Computed values

L12 Pt3Mn by OFR2 → unit cell volume 58.64 Å³, number of formula units Z 1
BeMgNa2F6 (Fm-3m) by r2SCAN → unit cell volume 402.4 Å³, number of atoms in the cell 40
Al7As3PSb3 (P1) by PET-OMat-S+D3(BJ) (machine-learned potential) → unit cell volume (14 atoms) 347.9 Å³
VNb2Ge6 (C222) by SG4 → unit cell volume (Z = 2) 275.6 Å³, volume per atom 15.31 Å³
InHgKRb2TeS3 (P21/c) by r2SCAN → unit cell volume 1187 Å³, number of atoms in the cell 36, volume per atom 32.96 Å³
MoOI4 (P1) by vdW-DF-C09 → unit cell volume (6 atoms) 174.1 Å³
PdHg7Rb16F32 (P4/mmm) by r2SCAN0 → unit cell volume 1122 Å³, number of atoms in the cell 56
SnLi2PoO6 (Pnn2) by r2SCAN+rVV10 → unit cell volume (20 atoms) 229.6 Å³
NiYLiSi (F-43m) by HSE06 → unit cell volume 238.5 Å³, number of atoms in the cell 16
CdSr3S4 (Pm-3m) by r2SCAN → unit cell volume (Z = 1) 207.3 Å³, volume per atom 25.91 Å³
CoMo2S4 (C2/m) by PET-OMat-S (machine-learned potential) → unit cell volume 213.8 Å³, number of formula units Z 2
AlGaPSb (Cm) by PBEsol → unit cell volume 387.7 Å³, number of formula units Z 4